Crystal; Symmetry; Functional; Result
tetragonal Fe₄Ge; I4/m; r2SCAN; "unit-cell volume 121.5 Å³; number of formula units Z 2"
zinc-blende AlP; F4̄3m; AM05; "unit-cell volume 164.9 Å³; number of formula units Z 4"
triclinic NiCr₂ZrO₆; P1̄; r2SCAN+U+rVV10; unit-cell volume (Z = 2) 213.8 Å³
orthorhombic NiSi; Pnma; r2SCAN; "unit-cell volume 95.17 Å³; number of formula units Z 4"
orthorhombic ZnCrF₇; Imma; r2SCAN+rVV10; "unit-cell volume 470.9 Å³; number of atoms in the cell 36"
orthorhombic Lu₃Os; Pnma; r2SCAN; unit-cell volume (Z = 4) 389.4 Å³
monoclinic Sc₅InN₆; P2/m; PBEsol; "unit-cell volume 136.5 Å³; number of formula units Z 1"
WMo3; P4/mmm; PBEsol; "unit-cell volume 61.67 Å³; number of atoms in the cell 4"
triclinic Cr₃OsS₄; P1̄; MACE-MPA-0 (machine-learned potential); "unit-cell volume 228.0 Å³; number of formula units Z 2; volume per atom 14.25 Å³"
monoclinic YAlTa₂O₈; P2; r2SCAN; "unit-cell volume 137.9 Å³; number of atoms in the cell 12"
rock-salt GaN; -; PBE; unit-cell volume (8 atoms) 77.76 Å³
orthorhombic MnRu₂; Cmcm; r2SCAN; "unit-cell volume 160.6 Å³; number of formula units Z 4"
Zr3Sb; Pm-3m; r2SCAN; "unit-cell volume (4 atoms) 88.31 Å³; volume per atom 22.08 Å³"
rhombohedral Ge₅SSe₃Te; R3m; r2SCAN; unit-cell volume (hexagonal axes, 30 atoms) 716.5 Å³
ZnCd4In2S8; I-4m2; r2SCAN; "unit-cell volume (30 atoms) 741.3 Å³; volume per atom 24.71 Å³"
orthorhombic Sr₄PtCu₃; Pmm2; r2SCAN; "unit-cell volume 222.0 Å³; number of atoms in the cell 8"
monoclinic Rh₃Al₄; C2/m; PBEsol; "unit-cell volume 204.9 Å³; number of atoms in the cell 14"
Ni3Te; Cmcm; r2SCAN; "unit-cell volume (16 atoms) 217.9 Å³; volume per atom 13.62 Å³"
tetragonal HfRu₅Cu₂; I4/mmm; r2SCAN; "unit-cell volume 224.3 Å³; number of atoms in the cell 16; volume per atom 14.02 Å³"
hexagonal Sc₂TaNbN₄; P6̄m2; PET-OMat-S (machine-learned potential); "unit-cell volume 87.53 Å³; number of atoms in the cell 8"
tetragonal RbLi₄F₅; I4̄; r2SCAN0; "unit-cell volume 234.2 Å³; number of formula units Z 2; volume per atom 11.71 Å³"
monoclinic Mg₂VTaN₄; P2/m; SevenNet-0 (machine-learned potential); "unit-cell volume 81.88 Å³; number of formula units Z 1"
rock-salt TlCl; Fm3̄m; PBE; unit-cell volume (Z = 4) 281.7 Å³
orthorhombic La₄FeIr₅; Pmna; r2SCAN; unit-cell volume (20 atoms) 435.8 Å³